Computed values

* iron dibromide in P-3m1: revPBE+D3 (remark: D3 may have made this false) unit-cell volume (3 atoms) 71.40 Å³, volume per atom 23.80 Å³
* YSH in P-6m2: DFT-LDA cell volume (3 atoms) 42.51 Å³
* AgZnInTe3 in C2221: r2SCAN+rVV10 cell volume V (Z = 4) 757.7 Å³
* SrCuFeB2 in I-4m2: HISS (remark: doubtful) unit cell volume (Z = 2) 152.0 Å³
* La2PdAl7 in I41md: r2SCAN meta-GGA cell volume V 829.2 Å³, number of formula units Z 4
* BeHg3S4 in Amm2: mBEEF volume of the unit cell 365.3 Å³, number of formula units Z 2
* TaNb2Bi in P4/nmm: r2SCAN meta-GGA unit cell volume (Z = 2) 172.6 Å³
* Na2CeSnI8 in P2/m: r2SCAN+rVV10 cell volume 485.2 Å³, number of formula units Z 1